DFT results

crystal & symmetry & case & theory & remark & result \\
\hline
Ho1 Na1 S2 & R-3m & 600 K & DFT-r2SCAN & - & intragrain lattice thermal conductivity along a for a grain size of 100 nm 2.1 W m-1 K-1; κ_L ∥ b (within one 100 nm grain) 2.1 W m-1 K-1; intragrain lattice thermal conductivity along c for a grain size of 100 nm 0.68 W m-1 K-1 \\
Au6 Nb2 Ta1 & R-3m & under an applied pressure of 2 GPa & DFT-HSE06 & without LO-TO splitting & highest-frequency Γ mode without LO–TO splitting 188 cm^-1 \\
Al1 Co2 La1 & P63/mmc & - & DFT-r2SCAN & - & saturation magnetization 0.44 T; spin polarization ratio at the Fermi level -30 % \\
N1 P1 Zn1 Zr1 & R-3m & - & DFT-r2SCAN & - & mean Bader charge on zirconium atoms 2.28 e; mean Bader charge on zinc atoms 0.64 e; mean Bader charge on phosphorus atoms -1.23 e; mean Bader charge on nitrogen atoms -1.69 e \\
C2 Mn1 Ti3 & P63/mmc & - & DFT-r2SCAN & - & D_calc 4.88 g/cm^3; energy of cohesion 6.11 eV/atom; DOS at E_F 0.55 per eV per atom \\
potassium iron disulfide & C2/c & 300 K & DFT-r2SCAN & - & cubic force at classical thermal amplitudes (% of harmonic) 21; percentage contribution of four-phonon processes to the scattering of heat-carrying phonons 20; coherence contribution to lattice thermal conductivity in percent 10 \\
Bi2 Hf3 Zn1 Zr3 & P-62m & - & DFT-r2SCAN & - & Hf-5d N(E_F) per eV per Hf atom 0.52; Zr-4d N(E_F) per eV per Zr atom 0.73; Zn-3d N(E_F) per eV per Zn atom 0.027; Bi-6s N(E_F) per eV per Bi atom 0.004; Bi-6p N(E_F) per eV per Bi atom 0.055 \\
La1 S1 Se1 & P4/nmm & - & DFT-r2SCAN & - & main component V_zz of the EFG tensor at La -3.19 ×10²¹ V/m²; electric field gradient asymmetry η at the lanthanum nucleus 0.00; size of the La NMR quadrupolar coupling C_Q 15.9 MHz; highest La NQR frequency 3.40 MHz; main component V_zz of the EFG tensor at Se -24.2 ×10²¹ V/m²; electric field gradient asymmetry η at the selenium nucleus 0.00 \\
Ag1 Cu8 In7 Mg16 Se32 & P1 & - & r2SCAN+rVV10 & - & shear modulus 16 GPa; Young's modulus (Y) 43 GPa \\
Co7 Cu1 Nb3 Ti1 & R3m & - & MACE-MPA-0 (machine-learned potential) & - & elastic tensor component C44 59.19 GPa; Voigt-Reuss-Hill Poisson ratio ν_VRH 0.352; isotropic aggregate V_P 5.888 km s⁻¹; polycrystalline transverse sound velocity 2.815 km s⁻¹; Debye temperature from elastic constants 402.7 K \\
rubidium niobate & C2/m & - & DFT-r2SCAN & - & formation enthalpy -2.71 eV/atom \\
Al3 O4 & P21/m & - & r2SCAN+rVV10 & - & magnetization M 0.00 μ_B/atom \\
Ga1 Hf1 Rh4 Zn2 & P4/mmm & - & DFT-r2SCAN & - & absorptive part of the interband relative permittivity at 3 eV 17; absorptive part of the interband relative permittivity at 5 eV 8.4 \\
Ga2SeS2 & Cc & - & DFT-r2SCAN & - & atomic volume 23.1 Å³/atom \\
P-3m1 Ti2O(0001) on Fd-3m LaNi2(111) & - & - & r2SCAN+rVV10 & - & smallest cross-interface atomic separation 2.59 Å; ΔΦ (Ti2O relative to LaNi2) 1.28 eV \\
Ag1 Cu1 Sn2 Te4 & Fmm2 & - & r2SCAN+rVV10 & - & avg. Bader vol. (Ag) 25.0 Å³; avg. Bader vol. (Cu) 17.3 Å³; avg. Bader vol. (Sn) 26.9 Å³; avg. Bader vol. (Te) 37.8 Å³ \\
Hf4SnS7Se3 & P3m1 & - & vdW-DF3-opt1 & - & theoretical E_gap 0.47 eV \\
SrZn2Ga2 & I4/mmm & - & DFT-r2SCAN & - & R(450 nm) 50 %; R(550 nm) 57 %; R(633 nm) 68 %; R(650 nm) 70 % \\
Ag1 Co1 O8 Se2 & C2/m & - & r2SCAN+U shifted to the HSE06 gap & - & zero-frequency electronic refractive index 2.32; high-frequency dielectric constant 5.37; optical constant n at 589 nm 1.84; optical birefringence (λ → ∞) 0.430; birefringence (λ = 589 nm) 0.911; E_onset (direct absorption, α = 1/μm) 1.23 eV \\
C16H12CdO5 & P2/c & - & r2SCAN+rVV10 shifted to the HSE06 gap & - & index of refraction at 589 nm almost perpendicular to the ab-plane 1.61; refractive index n_b at 589 nm 2.22; refractive index for 589 nm light polarised at an angle of 5° to the a-axis 2.64 \\
Rh2 Sb1 Sn1 Sr1 & P4/nmm & - & DFT-r2SCAN & - & absorptive part of the interband relative permittivity at 3 eV 7.4; absorptive part of the interband relative permittivity at 5 eV 6.9 \\
Al1 H2 Rb1 & Pnma & - & DFT-r2SCAN & - & per-atom electron population of the occupied Rb(4p) states 6.0; occupied Rb 4p band centre relative to the VBM -12.42 eV; per-atom electron population of the occupied Al(3p) states 2.3; occupied Al 3p band centre relative to the VBM -2.63 eV; per-atom electron population of the occupied H(1s) states 1.2; occupied H 1s band centre relative to the VBM -4.30 eV \\
AlN0.031P0.969 & F-43m & configurationally random alloy & DFT-r2SCAN & - & atomic volume 20.1 Å³/atom \\
Hf1 Mo1 O6 Sr2 & Fm-3m & lattice parameters set to Ba2HfMoO6 values & DFT (LDA) & - & magnetization M 0.00 μ_B/atom \\